Computed values

Within r2SCAN+rVV10, cubic strontium titanium trioxide [Pm-3m] (partner: Mg(0001), face: (1 0 0)) is found to have a work of adhesion to Mg(0001) (r2SCAN+rVV10) of 1.18 J m⁻² and a wetting ratio W_ad/2γ with Mg(0001) (r²SCAN+rVV10) of 0.833.